First-principles data

With SG4, we obtain for YScV2O8 (I-4m2, no. 119) a cell volume V (24 atoms) of 298.2 Å³.

Calculations on HfAuSiP (P4/nmm, no. 129) with PBEsol yield a cell volume V (Z = 2) of 132.0 Å³.

With HISS+SOC, we obtain for VWPt6 (P-6m2, no. 187) a cell volume V of 117.4 Å³ and a number of atoms in the cell of 8.

Calculations on ZrIrAs (P4/nmm, no. 129) with r²SCAN yield a cell volume V (6 atoms) of 120.5 Å³ and a volume per atom of 20.08 Å³.

With r²SCAN+rVV10, we obtain for Mg2CoSe3 (P-3m1, no. 164) a cell volume V of 1457 Å³ and a number of formula units Z of 13.

Calculations on Mg2Al2O5 (Pna21, no. 33) with r²SCAN yield a cell volume V (Z = 4) of 447.8 Å³ and a volume per atom of 12.44 Å³.

Calculations on NaLiRb2S2 (C2, no. 5) with PET-OMAD-S (machine-learned potential) yield a cell volume V of 348.4 Å³, a number of formula units Z of 2 and a volume per atom of 29.04 Å³.

With PET-OMat-S (machine-learned potential), we obtain for RbPbI2Br (P4/mmm, no. 123) a cell volume V of 243.7 Å³ and a number of atoms in the cell of 5.